Crystal & Symmetry & Functional & Magnetic moment [μB per formula unit] \\
\hline
monoclinic PtTeO₃ & C2/m & HSE06+D3 & 0.00 \\